Calculated properties

Within optPBE-vdW, CoBi2O6 (P-31m) (remark: other calculations of this phase find no net moment) is found to have a total spin moment per formula unit of 3.14 μB.